First-principles data

Q: What does r2SCAN + SOC give for Ti6Co5Pd (Immm, No. 71)?
A: The Pd orbital moment for magnetization along the c axis is 0.005 Bohr magnetons.

Task: estimate the r2SCAN + SOC result for MnCr2TeO8 (Cmmm, No. 65).
Answer: Cr orbital magnetic moment (spin quantization axis along b) -0.026 Bohr magnetons and Cr orbital moment for magnetization along the c axis -0.031 Bohr magnetons

Q: What does r2SCAN + SOC give for VNi6Zn (P4/mmm, No. 123)?
A: The V orbital moment for magnetization along the c axis is -0.002 Bohr magnetons and the orbital contribution to the V magnetic moment with spins oriented along the a axis is -0.001 Bohr magnetons.

Q: What does r2SCAN + SOC give for Na2AgCrBr6 (R3, No. 146)?
A: The Ag orbital moment for magnetization along the c axis is 0.002 Bohr magnetons, the Cr orbital moment for magnetization along the c axis is 0.008 Bohr magnetons, the orbital contribution to the Ag magnetic moment with spins oriented along the a axis is 0.002 Bohr magnetons and the orbital contribution to the Cr magnetic moment with spins oriented along the a axis is 0.010 Bohr magnetons.

Task: estimate the r2SCAN + SOC result for VMnRuAl (F-43m, No. 216).
Answer: orbital contribution to the V magnetic moment with spins oriented along the a axis -0.012 Bohr magnetons, orbital contribution to the Mn magnetic moment with spins oriented along the a axis 0.033 Bohr magnetons, orbital contribution to the Ru magnetic moment with spins oriented along the a axis 0.016 Bohr magnetons and orbital contribution to the Al magnetic moment with spins oriented along the a axis 0.002 Bohr magnetons

Q: What does r2SCAN + SOC give for WFeNiIr (I-4m2, No. 119)?
A: The orbital contribution to the Ir magnetic moment with spins oriented along the a axis is 0.012 Bohr magnetons.

Task: estimate the r2SCAN + SOC result for MnRhAs (P4/nmm, No. 129).
Answer: Rh orbital moment for magnetization along the c axis 0.011 Bohr magnetons, As orbital moment for magnetization along the c axis 0.001 Bohr magnetons and orbital contribution to the As magnetic moment with spins oriented along the a axis 0.003 Bohr magnetons

Task: estimate the r2SCAN + SOC result for TiFeNiSn (F-43m).
Answer: Ni orbital moment for magnetization along the c axis 0.012 Bohr magnetons and orbital contribution to the Ni magnetic moment with spins oriented along the a axis 0.004 Bohr magnetons

Task: estimate the r2SCAN + SOC result for Mg2Co3Ni (R-3m, No. 166).
Answer: Co orbital moment for magnetization along the c axis 0.084 Bohr magnetons, Ni orbital moment for magnetization along the c axis 0.043 Bohr magnetons, orbital contribution to the Co magnetic moment with spins oriented along the a axis 0.071 Bohr magnetons and orbital contribution to the Ni magnetic moment with spins oriented along the a axis 0.045 Bohr magnetons

Q: What does r2SCAN + SOC give for NiRh4 (Immm)?
A: The Ni orbital magnetic moment (spin quantization axis along b) is 0.061 Bohr magnetons and the Ni orbital moment for magnetization along the c axis is 0.059 Bohr magnetons.

Q: What does r2SCAN + SOC give for NiPtAu2 (P4mm, No. 99)?
A: The Ni orbital moment for magnetization along the c axis is 0.038 Bohr magnetons.

Q: What does r2SCAN + SOC give for VZn (P4/mmm, No. 123)?
A: The V orbital moment for magnetization along the c axis is -0.022 Bohr magnetons and the orbital contribution to the V magnetic moment with spins oriented along the a axis is -0.025 Bohr magnetons.

Task: estimate the r2SCAN + SOC result for V2RhIr (Amm2, No. 38).
Answer: V orbital moment for magnetization along the c axis 0.004 Bohr magnetons and orbital contribution to the V magnetic moment with spins oriented along the a axis 0.005 Bohr magnetons

Task: estimate the r2SCAN + SOC result for Ti2NbFe9 (R-3m, No. 166).
Answer: Nb orbital moment for magnetization along the c axis -0.026 Bohr magnetons

Task: estimate the r2SCAN + SOC result for Zr3Co2Au3 (P-62m).
Answer: orbital contribution to the Co magnetic moment with spins oriented along the a axis 0.034 Bohr magnetons

Task: estimate the r2SCAN + SOC result for Mn2Co2NiIrAl2 (P-4m2, No. 115).
Answer: Ni orbital moment for magnetization along the c axis 0.019 Bohr magnetons and orbital contribution to the Ni magnetic moment with spins oriented along the a axis 0.021 Bohr magnetons

Task: estimate the r2SCAN + SOC result for TaMn2B4 (Immm, No. 71).
Answer: Mn orbital magnetic moment (spin quantization axis along b) 0.045 Bohr magnetons

Task: estimate the r2SCAN + SOC result for TlVAsI6 (P312, No. 149).
Answer: μ_orb of V (spins ∥ [120]) 0.009 Bohr magnetons and μ_orb of I (spins ∥ [120]) 0.002 Bohr magnetons

Q: What does r2SCAN + SOC give for ZrTi5Rh6 (Cmmm, No. 65)?
A: The Zr orbital magnetic moment (spin quantization axis along b) is -0.004 Bohr magnetons.

Task: estimate the r2SCAN + SOC result for NbFe4Pd (F-43m).
Answer: orbital contribution to the Nb magnetic moment with spins oriented along the a axis -0.032 Bohr magnetons, orbital contribution to the Fe magnetic moment with spins oriented along the a axis 0.046 Bohr magnetons and orbital contribution to the Pd magnetic moment with spins oriented along the a axis 0.037 Bohr magnetons

Task: estimate the r2SCAN + SOC result for ThFe2Si2 (I4/mmm, No. 139).
Answer: μ_orb of Fe (spins ∥ [110]) 0.089 Bohr magnetons

Task: estimate the r2SCAN + SOC result for TaMnRuGa (F-43m, No. 216).
Answer: Ru orbital moment for magnetization along the c axis 0.007 Bohr magnetons

Task: estimate the r2SCAN + SOC result for LaCo3B2 (P6/mmm, No. 191).
Answer: orbital contribution to the Co magnetic moment with spins oriented along the a axis 0.024 Bohr magnetons

Q: What does r2SCAN + SOC give for Ti2CrCu (P4/mmm, No. 123)?
A: The Ti orbital moment for magnetization along the c axis is -0.002 Bohr magnetons and the orbital contribution to the Ti magnetic moment with spins oriented along the a axis is -0.002 Bohr magnetons.

Task: estimate the r2SCAN + SOC result for LaFeGe3 (I4mm).
Answer: orbital contribution to the Fe magnetic moment with spins oriented along the a axis 0.064 Bohr magnetons

Q: What does r2SCAN + SOC give for Sc4CoNi2Au (R-3m)?
A: The Co orbital moment for magnetization along the c axis is 0.045 Bohr magnetons, the Ni orbital moment for magnetization along the c axis is 0.031 Bohr magnetons, the orbital contribution to the Co magnetic moment with spins oriented along the a axis is 0.044 Bohr magnetons and the orbital contribution to the Ni magnetic moment with spins oriented along the a axis is 0.032 Bohr magnetons.

Q: What does r2SCAN + SOC give for ScMnAl5 (P4/mmm)?
A: The orbital contribution to the Sc magnetic moment with spins oriented along the a axis is -0.001 Bohr magnetons.

Q: What does r2SCAN + SOC give for V2FeB2 (Immm, No. 71)?
A: The orbital contribution to the V magnetic moment with spins oriented along the a axis is 0.011 Bohr magnetons and the V orbital magnetic moment (spin quantization axis along b) is 0.008 Bohr magnetons.

Task: estimate the r2SCAN + SOC result for LuCoSi (Pnma).
Answer: Co orbital moment for magnetization along the c axis 0.049 Bohr magnetons

Task: estimate the r2SCAN + SOC result for AgMn2S4 (Fd-3m, No. 227).
Answer: orbital contribution to the Ag magnetic moment with spins oriented along the a axis 0.011 Bohr magnetons and orbital contribution to the Mn magnetic moment with spins oriented along the a axis -0.003 Bohr magnetons

Q: What does r2SCAN + SOC give for NiRhCuZn (F-43m, No. 216)?
A: The orbital contribution to the Ni magnetic moment with spins oriented along the a axis is 0.029 Bohr magnetons and the orbital contribution to the Rh magnetic moment with spins oriented along the a axis is 0.017 Bohr magnetons.

Q: What does r2SCAN + SOC give for Sc2VInN (P4/mmm)?
A: The V orbital moment for magnetization along the c axis is -0.022 Bohr magnetons and the orbital contribution to the V magnetic moment with spins oriented along the a axis is -0.025 Bohr magnetons.